Calculated properties

Q: What does DFT (r2SCAN) give for Mg2Co3Zn [R-3m]?
A: The interband ε2 at 3 eV is 10 and the interband ε2 at 5 eV is 6.3.

Q: What does DFT (r2SCAN) give for TiNbSb [Pnma]?
A: The interband ε2 at 3 eV is 15 and the interband ε2 at 5 eV is 10.

Q: What does r2SCAN+rVV10 give for Bi3Te2Se2 [C2/m]?
A: The interband ε2 at 3 eV is 22 and the interband ε2 at 5 eV is 6.9.

Q: What does DFT (r2SCAN) give for RhCuGa2 [Cmme]?
A: The interband ε2 at 0.5 eV is 8.1, the interband ε2 at 0.75 eV is 17, the interband ε2 at 1 eV is 22, the interband ε2 at 1.25 eV is 31, the interband ε2 at 1.5 eV is 33 and the interband ε2 at 2 eV is 27.

Task: estimate the DFT (r2SCAN) result for Ca3Pd4Zn2 [C2/m].
Answer: interband ε2 at 0.5 eV 81, interband ε2 at 0.75 eV 39, interband ε2 at 1 eV 21, interband ε2 at 1.25 eV 13, interband ε2 at 1.5 eV 9.2 and interband ε2 at 2 eV 8.9

Task: estimate the DFT (r2SCAN) result for LaRu4P4 [P4/mmm].
Answer: interband ε2 at 3 eV 12 and interband ε2 at 5 eV 7.9

Q: What does DFT (r2SCAN) give for Sr2Ag15Zn2 [R-3m]?
A: The interband ε2 at 0.5 eV is 120, the interband ε2 at 0.75 eV is 75, the interband ε2 at 1 eV is 33, the interband ε2 at 1.25 eV is 20, the interband ε2 at 1.5 eV is 12 and the interband ε2 at 2 eV is 5.6.

Task: estimate the DFT (r2SCAN) result for La2Pt4InSb3 [P-4m2].
Answer: interband ε2 at 0.5 eV 51, interband ε2 at 0.75 eV 30, interband ε2 at 1 eV 20, interband ε2 at 1.25 eV 13, interband ε2 at 1.5 eV 14 and interband ε2 at 2 eV 16